Computed values

compound  space group  theory  result
SnSe  Cmc21  r2SCAN+rVV10  conventional cell volume (8 atoms) 217.4 Å³
gallium aluminum nitride Ga3AlN4  Cm  PBEsol  conventional cell volume 178.2 Å³; number of formula units Z 2
Pt-Ag-Ir compound PtAgIr6  P4/mmm  SevenNet-0 (machine-learned potential)  conventional cell volume 119.9 Å³; number of atoms in the cell 8
α-quartz GeO2  P3121  MACE-MPA-0 (machine-learned potential)  conventional cell volume 129.3 Å³; number of atoms in the cell 9
cadmium zinc selenide CdZnSe2  P3m1  PBEsol  conventional cell volume 101.0 Å³; number of formula units Z 1
BiTeSe3  P1  r2SCAN+rVV10  conventional cell volume (Z = 2) 319.4 Å³
La-Ni compound La2Ni3  P-3m1  r²SCAN  conventional cell volume 114.7 Å³; number of atoms in the cell 5; volume per atom 22.93 Å³
Ba-Mg-Ga compound BaMgGa  P4/nmm  PBEsol  conventional cell volume 176.2 Å³; number of formula units Z 2